First-principles data

When Ta6AgSn [Pm-3] is calculated with SevenNet-0 (machine-learned potential), the unit-cell volume is 149.1 Å³ and the number of atoms in the cell is 8.
When Ag4Sb4Se7S [R3m] is calculated with SevenNet-l3i5 (machine-learned potential), the unit-cell volume (hexagonal axes, 48 atoms) is 1148 Å³.
When Li2V2Se3S [P3m1] is calculated with PET-OMAD-S (machine-learned potential), the unit-cell volume is 125.6 Å³ and the number of atoms in the cell is 8.
We ran DFT (LDA) on GeSi2O6 [C222] and found that its conventional cell volume is 255.9 Å³, its number of formula units Z is 2 and its volume per atom is 14.22 Å³.
When MgZnMo2N4 [P-3m1] is calculated with DFT-PBEsol, the volume of the unit cell is 78.12 Å³ and the number of formula units Z is 1.
When WMoS3Se [P3m1] is calculated with GFN1-xTB (tight binding), the cell volume V is 106.4 Å³ and the number of formula units Z is 1.
When Na2PdTe2 [Cmc2_1] is calculated with DFT-HSE06, the unit cell volume is 551.4 Å³ and the number of atoms in the cell is 20.
We ran rev-vdW-DF2 on CS2 [P63/mmc] and found that its volume of the conventional unit cell is 81.78 Å³ and its number of formula units Z is 2.
We ran DFT-PBE on YFeCo [P4/nmm] and found that its conventional cell volume (6 atoms) is 105.7 Å³ and its volume per atom is 17.61 Å³.
When C14H19NO5 [P1] is calculated with r²SCAN+rVV10, the unit cell volume (Z = 1) is 341.2 Å³.
When Fe3CoPd3Ni5 [Pmm2] is calculated with optB86b-vdW, the volume of the unit cell (Z = 1) is 144.3 Å³ and the volume per atom is 12.02 Å³.
We ran DFT-r2SCAN on CaScCF [P4/mmm] and found that its unit cell volume (Z = 1) is 55.52 Å³ and its volume per atom is 13.88 Å³.
We ran DFT-r2SCAN on Cu5Hg4Si [Cmmm] and found that its volume of the unit cell is 345.8 Å³ and its number of atoms in the cell is 20.
We ran DFT-r2SCAN on KRbMgZn2Se4 [Cm] and found that its cell volume V is 466.9 Å³ and its number of formula units Z is 2.
We ran vdW-DF-cx on Ta2WTi [Fm-3m] and found that its cell volume V is 269.3 Å³ and its number of atoms in the cell is 16.
When Li2HgSiSe3Te [Cm] is calculated with DFT-HSE06, the volume of the unit cell is 407.7 Å³ and the number of atoms in the cell is 16.
When In3BN4 [P-43m] is calculated with DFT-HSE06, the unit-cell volume is 98.94 Å³, the number of atoms in the cell is 8 and the volume per atom is 12.37 Å³.
When FeCoZn [P3m1] is calculated with PET-OMat-S (machine-learned potential), the cell volume (Z = 2) is 71.42 Å³ and the volume per atom is 11.90 Å³.
We ran PET-OMAD-S+D3(BJ) (machine-learned potential) on Sn5S3Se7 [Cm] and found that its unit-cell volume (30 atoms) is 683.0 Å³.
When Ca2Ni16In [R3m] is calculated with DFT-r2SCAN, the volume of the conventional unit cell (hexagonal axes, Z = 3) is 726.8 Å³.
When MgIr2Si [Fm-3m] is calculated with DFT-r2SCAN, the cell volume V (16 atoms) is 213.9 Å³.
We ran DFT-r2SCAN on CuS [F-43m] and found that its unit cell volume (Z = 4) is 137.7 Å³.
We ran r²SCAN+rVV10 on Zn2BeCl6 [C2/c] and found that its unit-cell volume (36 atoms) is 858.6 Å³.
We ran DFT-HSE06 on Ag4AlGa3Se8 [C2] and found that its unit cell volume is 799.6 Å³ and its number of atoms in the cell is 32.